Calculated properties

Calculations on Sr2YCu2AlO7 in Ima2, no. 46 (evaluated at temperature T = 300 K) with DFT-r2SCAN yield a median v_g of heat-carrying phonons along the κ_max direction of 2.2 km/s and a median relaxation time of heat-carrying phonons along the highest-κ direction of 2.4 ps. Calculations on NbW2MoB4 in Amm2, no. 38 with DFT-r2SCAN yield a V/N of 10.6 Å3/atom. Calculations on the (10-10) surface of Fe6Al2B in P-62m, no. 189 (terminated by Fe over Al) with DFT-r2SCAN yield a surface energy σ of 2.04 J m-2. With DFT-HSE06, we obtain for a Mn-on-La substitution in La2O3 glass (remark: this method missed its lab check; a learned potential made the glass) a standard deviation over sites of the vertical charge transition level above the VBM, charge +2 to +1 of 0.63 eV, a standard deviation over sites of the vertical charge transition level above the VBM, charge +1 to 0 of 0.37 eV, a standard deviation over sites of the vertical charge transition level above the VBM, charge 0 to -1 of 0.21 eV and a standard deviation over sites of the vertical charge transition level above the VBM, charge -1 to 0 of 0.28 eV. Calculations on YScMgRu in P4mm, no. 99 with DFT-r2SCAN yield an average interband ε₂ between 800 and 2500 nm of 32. With HSE06 + SOC, we obtain for orthorhombic BaSi2 in Pnma, no. 62 a σ_a/τ (undoped, 600 K) of 3.4e-05 ×10¹⁸ per Ω m s, a σ_a/τ (undoped, 900 K) of 0.0040 ×10¹⁸ per Ω m s, an intrinsic electrical conductivity in the b direction divided by the relaxation time at 600 K of 2.6e-05 ×10¹⁸ per Ω m s, an intrinsic electrical conductivity in the b direction divided by the relaxation time at 900 K of 0.0032 ×10¹⁸ per Ω m s, an undoped electrical conductivity over relaxation time along the c axis at 600 K of 2.5e-05 ×10¹⁸ per Ω m s and an undoped electrical conductivity over relaxation time along the c axis at 900 K of 0.0027 ×10¹⁸ per Ω m s. With DFT-r2SCAN, we obtain for CdNiIO6 in P-31c, no. 163 an O NQCC (absolute value) of 8.59 MHz and a highest nuclear quadrupole resonance frequency of oxygen of 2.35 MHz. Calculations on HfRhZn in Cmcm with DFT-r2SCAN yield a compression modulus of 166 GPa. Calculations on the (10-10) surface of HfNiAl in P-62m (17.7 Å film) with DFT-r2SCAN yield a mean density of states in a window of roughly ±0.2 eV centred on E_F of 0.465 states/eV per atom. Calculations on Sn2Sb2Te5 in P-3m1, no. 164 with r²SCAN+rVV10 yield an average Bader charge of Sn of 0.61 e, an average Bader charge of Sb of 0.53 e and an average Bader charge of Te of -0.46 e. With DFT-r2SCAN, we obtain for LaIn6Sn in Cmmm an ε_1 at 633 nm of -26 and an imaginary part of the relative permittivity at 633 nm of 20. Calculations on Ca2Pd2In in Immm, no. 71 with DFT-r2SCAN yield a V/N of 23.1 Å3/atom. Calculations on Cs3KAu2Bi2 in Pm with r²SCAN+rVV10 yield an average volume of cesium atoms by Bader partitioning of 40.7 Å3, an average volume of potassium atoms by Bader partitioning of 25.8 Å3, an average volume of gold atoms by Bader partitioning of 35.8 Å3 and an average volume of bismuth atoms by Bader partitioning of 52.9 Å3. Calculations on a Mg-on-Ge antisite in MgGeP2 in I-42d, no. 122 (at the defect's most favorable μ limit) with r²SCAN with HSE06 band edges (remark: further charges may be stable) yield a defect formation energy of the -1 charge state for E_F at the valence band edge of 3.12 eV and a defect formation energy of the -2 charge state for E_F at the valence band edge of 3.86 eV. With r²SCAN+rVV10, we obtain for marcasite-type CuSe2(101) on top of TiO2(110) [P42/mnm] a shortest nearest-neighbor distance across the interface of 2.18 Å and an interfacial dipole shift of -0.17 eV. Calculations on ZrTaFe2 in P4/mmm, no. 123 with DFT-r2SCAN yield a Ta–Fe nearest-neighbor distance of 2.63 Å and a Zr–Fe nearest-neighbor distance of 2.78 Å. With HSE06 with spin-orbit coupling, we obtain for orthorhombic perovskite BiInO3 in Pna21, no. 33 a direct–fundamental bandgap difference ΔE_g in HSE06 with SOC of 0.12 eV. With r²SCAN+U, we obtain for BiGaCrO5 in C2/c, no. 15 a magnetic moment of 0.25 μ_B/atom. Calculations on Ca2Fe2Si2N in C2/m, no. 12 with DFT-r2SCAN yield a Curie–Weiss θ of -933 K. With DFT-HSE06, we obtain for Al2VO5 in Cmcm, no. 63 a ΔH_f of -2.92 eV atom⁻¹. Calculations on H in an interstitial position in wolframite InTaO4 with r²SCAN with HSE06 band edges yield a number of unpaired electrons in the +1 charge state of 0.00, a number of unpaired electrons in the 0 charge state of 1 and a number of unpaired electrons in the -1 charge state of 0.00. With r²SCAN+rVV10 shifted to the HSE06 gap, we obtain for Ca3Se2S in Immm a direct-transition absorption onset at α = 1 × 10⁴ cm⁻¹ of 3.90 eV, a theoretical energy difference ΔE (absorption onset minus band gap) of 0.88 eV, a direct-transition absorption onset at α = 10 × 10⁴ cm⁻¹ of 4.08 eV, a direct absorption coefficient at 589 nm of 0.00 per μm and a limiting efficiency of a 0.5-micrometre-thick solar cell based on the direct absorption spectrum of 0.1 %. Calculations on the (101) surface of YNi2Zn4 in I4/mmm (11.7 Å film) with r²SCAN+rVV10 yield a mean density of states in a window of roughly ±0.2 eV centred on E_F of 0.577 states/eV per atom. With DFT-r2SCAN, we obtain for YMg16Al12 in I-43m, no. 217 (remark: metallic, and in good metals electrons carry most of the heat) a B/G of 2.29, a longitudinal sound velocity of 6.19 km/s, a transverse elastic wave velocity v_t of 3.25 km/s, an average speed of sound of 3.63 km/s, a Debye temperature T_D of 400 K and a minimum phonon thermal conductivity of 0.96 W/m-K.